DFT results

| compound | symmetry | case | method | remark | result |
|---|---|---|---|---|---|
| PbBe₂ZnSe₄ | #6 | - | GW (G₀W₀@r²SCAN) | - | computed smallest direct gap 2.008 eV |
| Zn₇P₁₀ | #43 | n-type conduction | r²SCAN with spin–orbit coupling | - | Seebeck coefficient at 600 K (doping 1e+18 per cm³) -598 μV/K; Seebeck coefficient at 600 K (doping 1e+19 per cm³) -402 μV/K; Seebeck coefficient at 600 K (doping 1e+20 per cm³) -215 μV/K |
| Ag₃BiCd₂O₆ | #12 | holes | r²SCAN with spin–orbit coupling | The undoped crystal's own electrons and holes change the coefficient by 10 μV/K or more up to 10²¹ per cm³ at 300 K, up to 10²¹ at 600 K and up to 10²¹ at 900 K, and the second set's often at heavier doping and lower temperature too. Those values, of which some even have their sign reversed, hang on the overlap, and on giving electrons and holes the same relaxation time. r2SCAN can close a real gap. HSE06 gives these bands a gap of 0.76 eV | Seebeck coefficient at 300 K (doping 1e+18 per cm³) 9 μV/K; Seebeck coefficient at 300 K (doping 1e+19 per cm³) 18 μV/K; Seebeck coefficient at 300 K (doping 1e+20 per cm³) 94 μV/K; Seebeck coefficient at 300 K (doping 1e+21 per cm³) 130 μV/K |
| PdAuNiSn₂ | #156 | - | r2SCAN | - | formation energy -0.21 eV per atom |